Computed values

At the PET-OMat-S (machine-learned potential) level, Pt3AgCu4In4 (P3m1) shows a unit cell volume of 198.6 Å³ and a number of formula units Z of 1.

According to SevenNet-l3i5 (machine-learned potential), Ir3Pb7 (Im-3m) has a cell volume of 982.7 Å³ and a number of atoms in the cell of 40.

At the r2SCAN+rVV10 level, SiB3N3H4 (P2_1/c) shows a unit cell volume (44 atoms) of 466.8 Å³.

According to GGA-PBEsol, Zr2IrCo (R-3m) has a unit-cell volume (hexagonal axes) of 199.9 Å³, a number of atoms in the cell of 12 and a volume per atom of 16.66 Å³.

At the r²SCAN level, Li2Si2O5 (Pbcn) shows a unit cell volume (Z = 4) of 396.7 Å³.

At the r2SCAN+D3(BJ) level, InGaCl6 (C2) shows a volume of the unit cell of 393.7 Å³ and a number of formula units Z of 2.

According to r²SCAN, ZrGeTe4 (Cmc2_1) has a volume of the conventional unit cell (24 atoms) of 754.7 Å³.

At the GGA-PBEsol level, Ga5Al2N5As2 (Cm) shows a unit cell volume of 384.1 Å³, a number of formula units Z of 2 and a volume per atom of 13.72 Å³.

At the MEAM (force field) level, MnFe3Ni4 (P2/m) shows a unit cell volume of 92.41 Å³, a number of formula units Z of 1 and a volume per atom of 11.55 Å³.

According to r²SCAN, SrMg4Ni (Pmma) has a cell volume V (12 atoms) of 288.4 Å³ and a volume per atom of 24.03 Å³.

At the AM05 level, B4PN3 (P-43m) shows a volume of the unit cell (Z = 1) of 58.60 Å³.

According to SOGGA, TaFeGa5 (P4/mmm) has a conventional cell volume (Z = 1) of 104.2 Å³.

According to PET-OMat-S (machine-learned potential), Pb2Si3Ge5 (C2) has a volume of the unit cell of 514.5 Å³, a number of formula units Z of 2 and a volume per atom of 25.72 Å³.

At the r²SCAN level, Fe2UO6 (P-31c) shows a unit cell volume of 206.1 Å³, a number of atoms in the cell of 18 and a volume per atom of 11.45 Å³.

At the MACE-MPA-0 (machine-learned potential) level, Cs3HSe2O8 phase III shows a unit-cell volume of 582.5 Å³, a number of formula units Z of 2 and a volume per atom of 20.80 Å³.

At the PET-OMat-S (machine-learned potential) level, FePd2 (P-3m1) shows a unit cell volume of 43.19 Å³, a number of atoms in the cell of 3 and a volume per atom of 14.40 Å³.

According to r2SCAN+rVV10, YInTe3 (Ama2) has a unit-cell volume (20 atoms) of 754.2 Å³ and a volume per atom of 37.71 Å³.

According to r2SCAN+rVV10, HgHfSe2 (P-3m1) has a conventional cell volume of 110.5 Å³ and a number of atoms in the cell of 4.

At the GGA-PBEsol level, HfNbCN (P4/mmm) shows a cell volume V (Z = 1) of 45.04 Å³.

According to PET-OMAD-S+D3(BJ) (machine-learned potential), CsRb2Au3Sb2 (R-3m) has a conventional cell volume (hexagonal axes, Z = 3) of 716.1 Å³.

According to PET-OMat-S (machine-learned potential), body-centered cubic potassium has a volume of the conventional unit cell (2 atoms) of 145.7 Å³.

According to GGA-PBEsol, Sc3TiN4 (Pm-3m) has a cell volume of 85.03 Å³ and a number of atoms in the cell of 8.

According to GGA-PBEsol, ZrGeSb (P4/nmm) has a cell volume V of 123.4 Å³ and a number of formula units Z of 2.

According to vdW-DF, cubic strontium fluoride has a cell volume of 210.7 Å³ and a number of atoms in the cell of 12.